| formula | space group | functional | result |
|---|---|---|---|
| BaMgAsF | P4/nmm | DFT (r2SCAN) | rms displacement along one axis at 0 K (Ba) 0.039 Å; rms displacement along one axis at 0 K (Mg) 0.057 Å; rms displacement along one axis at 0 K (As) 0.043 Å; rms displacement along one axis at 0 K (F) 0.066 Å |
| TiTa5Nb2 | I4/mmm | DFT (r2SCAN) | states at the Fermi level 1.38 per eV per atom |